Computed values

[HSE06] calcium ruthenium hydride (CaRu₂H₆) in Pnma: net magnetic moment = 0.00 μB/formula unit
[r2SCAN] zirconium antimonide (ZrSb₂) in P4/nmm: net magnetic moment = 0.00 μB/formula unit